* Ti₅TaAl₂C₄ (P3m1): r2SCAN+SOC ΔHf -0.90 eV/atom
* Ba₃ZnO₄ (Amm2): GGA-PBEsol mean atomic volume 21.4 Å³ per atom
* Li₂BaGeSe₄ (I-42m), temperature: 300, bands: hse06, carriers: holes, doping: 19: r2SCAN's bands fitted to HSE06's (with spin-orbit coupling) energy gap Eg of the band structure used, at the HSE06+SOC level 2.26 eV
* MgO (Fm-3m): an optimally tuned hybrid calculated band gap Eg 8.20 eV [experimental value: band gap = 7.8 eV (direct)]
* Mg₃NiIn (Pmma): r²SCAN Re εr at 633 nm wavelength -12, imaginary part of the dielectric constant at a wavelength of 633 nm 24
* Sc3GaO6 (R-3), at 600 K: r²SCAN upper cut-off frequency enclosing 50% of the integrated spectral thermal conductivity κ(ω) for 100 nm grains 101 cm-1, upper cut-off frequency enclosing 90% of the integrated spectral thermal conductivity κ(ω) for 100 nm grains 270 cm-1
* Mg₄Pt₅Ga (P4/mmm): r²SCAN mean atomic volume 15.3 Å³ per atom
* YZn₃N₃ (P6₃/mmc), holes: HSE06 with spin–orbit coupling Seebeck coefficient at 900 K and a carrier concentration of 1e+18 cm⁻³ 684 μV K⁻¹, Seebeck coefficient at 900 K and a carrier concentration of 1e+19 cm⁻³ 486 μV K⁻¹, Seebeck coefficient at 900 K and a carrier concentration of 1e+20 cm⁻³ 289 μV K⁻¹, Seebeck coefficient at 900 K and a carrier concentration of 1e+21 cm⁻³ 102 μV K⁻¹
* BaMgGa₃ (Cmcm): r²SCAN interband contribution to ε2 at 3 eV 13, interband contribution to ε2 at 5 eV 5.4
* WNiIr (Imm2): r²SCAN color coordinate L* 82, colour parameter a* 1, yellowness (b*) 2, CIE 1976 a,b chroma 2
* LuIr₃B₂ (P6/mmm): r²SCAN C11 479 GPa, C12 137 GPa, C13 211 GPa, C33 364 GPa, C44 138 GPa
* Sc₃AgO (Pm-3m): r²SCAN average Bader volume per Sc atom 12.2 Å3, average Bader volume per Ag atom 36.0 Å3, average Bader volume per O atom 11.9 Å3
* KTl2NbO4 (Pmn21): r2SCAN+rVV10 avg. Bader charge (K) 0.85 e, avg. Bader charge (Tl) 0.69 e, avg. Bader charge (Nb) 2.64 e, avg. Bader charge (O) -1.22 e
* P-6m2 WN (10-10)/C2/m Sb₂AsS₂ (20-1) junction: r2SCAN+rVV10 (remark: this method failed a lab check: work of separation) interface separation energy 0.55 J/m²
* Li₂PaSe₃ (Immm): r2SCAN+rVV10 E_above_hull 0.0 meV/atom, E_coh per atom 4.57 eV/atom, crystal density 5.83 g/cm³, ΔHf (incl. SOC) -1.535 eV/atom
* In₅As₃S₃ (Pmm2): HSE calculated band gap Eg 1.00 eV
* Sr₂BiCoO₆ (I4/m): r2SCAN+U electron effective mass 0.53 m_e
* Ga₀.₇₅Al₀.₂₅Sb/Al₀.₉₃₇₅In₀.₀₆₂₅Sb heterostructure (substrate: InP₀.₄₃₇₅Sb₀.₅₆₂₅(001)): HSE06 with spin–orbit coupling barrier height for electrons going from Ga0.75Al0.25Sb to Al0.9375In0.0625Sb 0.441 eV, barrier height for holes going from Ga0.75Al0.25Sb to Al0.9375In0.0625Sb 0.364 eV, calculated bandgap of Ga0.75Al0.25Sb 0.603 eV, calculated bandgap of Al0.9375In0.0625Sb 1.408 eV
* C₈H₆I₂N₂ (Pca2₁): PET-MAD-S 1.6+D3(BJ) (machine-learned potential) ΔHf -0.02 eV/atom
* CoNiSi₄ (P4/mmm): r²SCAN wavenumber shift per unit pressure of the highest-lying mode 4.0 cm-1/GPa, Grueneisen coefficient of the highest-lying vibrational mode 1.71, minimum phonon Gruneisen parameter with a low-frequency cutoff of 50 cm-1 1.46, bulk modulus B 188 GPa
* HT-K₂LiAlF₆: r²SCAN E_above_hull 5 meV/atom, E_coh per atom 4.70 eV/atom, crystal density 3.04 g/cm³ [experimental value: K2LiAlF6 (high-temperature form, P3m1): density = 2.996 g/cm³ (single crystal, directly measured density)]
* Sr2FeO3Cl (P4/nmm): r2SCAN+U E_above_hull 0.0 meV/atom, crystal density 4.70 g/cm³
* titanium ditelluride (TiTe₂) (R-3m): PBEsol with spin–orbit coupling SC transition temperature (mu star = 0.10) 0.95 K, SC transition temperature (mu star = 0.16) 0.20 K
* La₃WO₆(BO₃) (P6₃), at 300 K: r²SCAN cubic anharmonic force as a percentage of the harmonic force at classical thermal displacements 14, four-phonon percentage of the total scattering rate of heat-carrying phonons 16, tunnelling contribution as a percentage of thermal conductivity 37
* Cu₂At₃ (Imm2): r2SCAN+rVV10 Cu 3d PDOS at EF (states/eV/Cu atom) 0.61, At 6p PDOS at EF (states/eV/At atom) 0.79
* YbMn₂Ge₂ (I4/mmm): r²SCAN Vzz at the Mn nucleus 0.65 ×10²¹ V/m², asymmetry parameter η of the Mn EFG tensor 0.00, absolute value of the nuclear quadrupole coupling constant of manganese 5.17 MHz, highest Mn NQR frequency 1.55 MHz, Vzz at the Ge nucleus 9.23 ×10²¹ V/m², asymmetry parameter η of the Ge EFG tensor 0.00
* CsZnBr₃ (C2/m): r2SCAN+rVV10 average Bader volume per Cs atom 38.8 Å3, average Bader volume per Zn atom 13.7 Å3, average Bader volume per Br atom 39.6 Å3
* K₂AgGeBr₆ (P2₁/c): r2SCAN+rVV10 Ag 4d PDOS at EF (states/eV/Ag atom) 0.14, Ge 4s PDOS at EF (states/eV/Ge atom) 0.43, Ge 4p PDOS at EF (states/eV/Ge atom) 0.032, Br 4p PDOS at EF (states/eV/Br atom) 0.18
* BiCuSCl₂ (Cmcm): r²SCAN (remark: has imaginary modes; without LO-TO splitting) highest-frequency Γ mode without LO–TO splitting 315 cm-1
* α-quartz silica, B_Si–Mg_Si center: HSE (remark: the host may rearrange around B_Si–Mg_Si(+2); the host may rearrange around Mg_Si(+1); a lower state of Mg_Si(+1) may be missing) complex binding energy for p-type limit, EF = Ev (positive if bound) 1.72 eV
* distrontium cuprate (Sr₂CuO₃) (Immm): r²SCAN number of electrons in occupied 3d states per Cu atom 9.3, mean energy of the filled copper 3d states measured from the valence band edge -2.94 eV, number of electrons in occupied 2p states per O atom 5.3, mean energy of the filled oxygen 2p states measured from the valence band edge -2.67 eV
* Ho₃ONSe₂ (C2/m): r²SCAN bulk modulus B 84 GPa